Calculated properties

PrAg2Si2 [I4/mmm] was studied in r²SCAN (remark: 4f levels left out), where its computed band gap equals 0.00 eV.
ZnCd4S2Te3 [R3m] was studied in r²SCAN, where its lowest optical phonon at the zone centre (negative if imaginary) equals 22.24 cm⁻¹.
Within r²SCAN, Zr6CoSe2 [P-62m] is found to have a shear modulus of 70.9 GPa, a Young's modulus of 180 GPa, a Poisson ratio of 0.27, a density of 7.29 g/cm³, a hydrostatic bulk modulus of 128 GPa and a universal anisotropy index of 0.04.
Within r2SCAN+rVV10 with HSE06 band edges, a H_i center in Zn3TeSe2 [Cc] (at the defect's most favorable μ limit) is found to have a formation energy with Fermi level in mid gap of 2.17 eV.